Calculated properties

Calculations on tetragonal potassium rhenium oxide K4ReO5 (I4) with r2SCAN yield a cell volume (20 atoms) of 352.4 Å³.